| Formula | Symmetry | Functional | Remark | Total magnetic moment [μB per formula unit] |
|---|---|---|---|---|
| TaNa₃O₄ | I4̄3m, no. 217 | HSE06 | - | 0.00 |
| CaB₃N | P4/mbm, no. 127 | r²SCAN | - | 0.00 |
| Ni₂Li₃N₂ | Pmm2, no. 25 | r²SCAN | - | 0.00 |
| ScMnFe3Co | R3m | r²SCAN | another spin order may be lower | 12.02 |
| PtMgTb | P6̄2m, no. 189 | r²SCAN | 4f moments left out | 0.00 |
| MgY₄As₄Te | I4/mmm, no. 139 | r²SCAN | - | 0.00 |
| Hg₂SrLi | Fm3̄m, no. 225 | r²SCAN | - | 0.00 |
| TaFeSr₂O₆ | P4/mmm, no. 123 | mBEEF | doubtful: the k-mesh, or the interpolation on it, may be too coarse; other calculations of this phase find no net moment | 4.71 |
| BiCo2GaO5 | Pca21 | r²SCAN+U+rVV10 | - | 0.00 |
| K₂PbNi₂C₄N₄ | Fmm2, no. 42 | r²SCAN | - | 0.00 |
| GaFeU | P6̄2m, no. 189 | PBEsol | - | 0.39 |
| Fe₆Mn₆Si₅ | I4/mmm, no. 139 | PBE | - | 9.36 |
| FeCuH₄ | Cmmm, no. 65 | PBE | another spin order may be lower | 1.73 |
| TiZrTa₂O₈ | Pmm2, no. 25 | PBEsol | doubtful; another spin order may be lower | 1.88 |
| Na2FeC2O6 | R-3 | PBE+U | - | 0.00 |
| Mn3GaN | Pm-3m | r²SCAN | - | 10.45 |
| WAlO₄ | P1̄, no. 2 | r²SCAN | - | 0.00 |
| Y2Sn | P63/mmc | r²SCAN | - | 1.73 |
| LiCa2Cu2 | Cmmm | r²SCAN+rVV10 | - | 0.00 |
| Zn₅Ni₂ | P4/mbm, no. 127 | r²SCAN | - | 0.00 |
| Al₃Ga₄Mg | P4/mmm, no. 123 | PBEsol | - | 0.00 |
| CoMnAs₄ | P2/m, no. 10 | HSE06 | another spin order may be lower | 1.22 |
| InMnBa₂F₉ | P2₁, no. 4 | PBE+U | another spin order may be lower | 5.00 |
| AlCa₂GeO₆ | Fm3̄m, no. 225 | r²SCAN+rVV10 | - | 0.00 |
| CuPtCoMn | Pmmm, no. 47 | LDA | another spin order may be lower | 5.32 |
| KCr2O4 | Pnma | PBE+U | another spin order may be lower | 5.00 |
| MnMgCaN₂ | P3̄m1, no. 164 | HSE06 | - | 0.00 |
| Hg₄TeSe₂S | I4̄2m, no. 121 | r²SCAN | - | 0.00 |
| Ga₁₅InZn₈O₃₂ | R3̄m, no. 166 | r²SCANh | - | 0.00 |
| BiCsSe₂ | P2₁/c, no. 14 | r²SCAN+rVV10 | - | 0.00 |
| Al₉MnCa | P6₃/mmc, no. 194 | r²SCAN | - | 0.00 |
| MoZn₃O₆ | P4̄2₁m, no. 113 | r²SCAN | - | 0.00 |